DFT results

NaInO2 [R-3m] / PBEsol / volume of the conventional unit cell (hexagonal axes) 183.4 Å³ / number of atoms in the cell 12 / volume per atom 15.28 Å³
C₈H₂Cl₄O₄ [No. 12] / PET-OMat-S+D3(BJ) (machine-learned potential) (remark: doubtful: it relaxed to a cell whose proportions differ from the given one's by over 8%) / unit cell volume (Z = 2) 534.8 Å³